Computed values

pyrite-type SiN2, under uniaxial strain of +2.4% in the [001] direction
functional: DFT (PBEsol)
harmonic average of the effective mass of holes over crystal directions: 0.698 m_0
strain energy E_s: 8.522 meV per atom
σ (uniaxial, tension positive): 15.26 GPa

lanthanum manganese oxide (La4Mn6O19) (#197)
functional: r²SCAN+U
calculated E_g: 0.00 eV

AgSn2SeS3 (R-3m)
functional: r²SCAN+rVV10
electron occupation of the 4d subshell per silver atom: 9.8
centroid of the occupied Ag 4d PDOS (E_F = 0): -4.35 eV
electron occupation of the 5s subshell per tin atom: 1.4
centroid of the occupied Sn 5s PDOS (E_F = 0): -7.97 eV
electron occupation of the 5p subshell per tin atom: 1.9
electron occupation of the 4p subshell per selenium atom: 4.5

zinc molybdate (#14)
functional: DFT (r2SCAN)
phonon free energy at 50 K: 69 meV per atom
phonon free energy at 100 K: 66 meV per atom
phonon free energy at 200 K: 55 meV per atom
phonon free energy at 298 K: 35 meV per atom
phonon free energy at 600 K: -60 meV per atom
phonon free energy at 1000 K: -240 meV per atom